CaLa₂NSn (P4/mmm) was studied in LDA, where its unit cell volume (Z = 1) equals 120.5 Å³.

Mn3Fe3Si2 (P-6m2) was studied in PET-OMat-S (machine-learned potential), where its conventional cell volume (8 atoms) equals 90.04 Å³.

BaAuInGe2 (I-4m2) was studied in r²SCAN, where its conventional cell volume (10 atoms) equals 243.9 Å³ and its volume per atom equals 24.39 Å³.

LaO₁₄Ta₂Y₅ (C2/m) was studied in r²SCAN, where its conventional cell volume (Z = 2) equals 589.5 Å³ and its volume per atom equals 13.40 Å³.

RbCu₂(CN)₃·H₂O (P2₁/c) was studied in r²SCAN+rVV10, where its unit cell volume (Z = 4) equals 701.3 Å³ and its volume per atom equals 14.61 Å³.

Bi₃S₂Te₂ (C2/m) was studied in r²SCAN+rVV10, where its unit cell volume equals 449.7 Å³ and its number of atoms in the cell equals 14.

BiInNi₂Sb₂ (R3m) was studied in PET-OMat-S (machine-learned potential), where its volume of the conventional unit cell (hexagonal axes, 18 atoms) equals 398.7 Å³.

Within GGA-PBEsol, PSb₂Sc₄Te (P4/mmm) is found to have a unit cell volume of 183.0 Å³ and a number of atoms in the cell of 8.